r2SCAN gives orthorhombic SrCuO₂ (001) (SrCuO₂ termination above SrCuO₂) a depth of empty surface states below the conduction band minimum of 0.31 eV and an isotropic part of the surface stress tensor (positive for tension) of 1.6 N/m.